Computed values

When Zn4MgS4Se [R3m] is calculated with r²SCAN (remark: without LO-TO splitting), the ω_max(Γ) is 394 1/cm.